Simulation summary

## tetragonal Nb-Rh-Zn compound NbRh5Zn4 [No. 123]
r²SCAN results
remark: metallic, and in good metals electrons carry most of the heat
B/G: 3.53
P-wave velocity VP: 5.01 km/s
transverse speed of sound: 2.27 km/s
mean sound speed: 2.56 km/s
Debye temperature TD: 317 K
minimum lattice thermal conductivity: 0.92 W m-1 K-1

## trigonal strontium bismuth oxide (SrBi2O6) [No. 162]
r²SCAN results
E(VB) − E(VB−1): 0.08 eV

## tetragonal Ta-Nb-Re compound Ta5NbRe4(105) surface [No. 123]
r²SCAN results
surface formation energy: 3.19 J m-2

## triclinic mercury beryllium oxide (HgBeO2) [No. 1]
r²SCAN+rVV10 results
modulus of elasticity in shear: 36 GPa
Young modulus: 93 GPa

## monoclinic SrPbSCl2 [No. 10]
r²SCAN+rVV10 results
conduction-band effective mass: 0.56 m₀

## rhombohedral GdAt3 [No. 148]
r²SCAN+rVV10 results
in-plane (ab) hole effective mass: 1.9 m₀
effective mass of holes in the c direction: 0.47 m₀

## K2S3(010) (Cmc21) grown on BiVO4(010) (C2/c)
r²SCAN+rVV10 results
work per unit area to separate the interface into two free surfaces: 0.654 J m-2
minimum interfacial distance: 2.63 Å
interfacial dipole energy: -0.986 eV

## MgAlCrO4 spinel(001) surface [No. 74], a half layer of Al2O4 termination above Mg
r²SCAN+U results
surface formation energy: 2.84 J m-2